Computed values

DFT (r2SCAN) run on Pd2Al in Pnma, (001) surface, ending in Pd over Al finished: mean in-plane tensile surface stress = 1.2 N/m
r2SCAN+rVV10 run on Eu4As2O(101) in I4/mmm, tetragonal, terminated by half a layer of EuO, with Eu beneath finished: mean in-plane tensile surface stress = 0.8 N/m
DFT (r2SCAN) run on double perovskite OsCuSr2O6(112), terminated by half a layer of O, with O beneath finished: mean in-plane tensile surface stress = 0.5 N/m
r2SCAN+rVV10 run on PdBaS2(110) in Cmcm, orthorhombic, Ba-terminated, with S beneath finished: mean in-plane tensile surface stress = 0.6 N/m
DFT (r2SCAN) run on GdP5(10-1) in P21/m, monoclinic, P-terminated, with GdP2 beneath finished: mean in-plane tensile surface stress = 1.0 N/m
DFT (r2SCAN) run on Al3Cu2Ca2(010) in C2/m, monoclinic, Al3Cu2Ca2-terminated, with Al3Cu2Ca2 beneath finished: mean in-plane tensile surface stress = 1.4 N/m
DFT (r2SCAN) run on CrGe(100) in P213, cubic, Cr-terminated, with Ge beneath finished: mean in-plane tensile surface stress = 0.3 N/m
DFT (r2SCAN) run on Ti2ZrN4(130) in Cmcm, orthorhombic, ZrN-terminated, with 2 N beneath finished: mean in-plane tensile surface stress = 1.9 N/m